With r2SCAN, we obtain for a neutral Sn vacancy in LiZrRhSn [F-43m] (32-atom cell, from the pure elements) a defect formation energy of 4.9 eV.